Simulation summary

* In₂Ba₃O₆ [I4/mmm], (001) face: the study of adsorption in HSE06+D4 (starting from r2SCAN+rVV10's structures) HSE06-D4 adsorption energy of CO -0.79 eV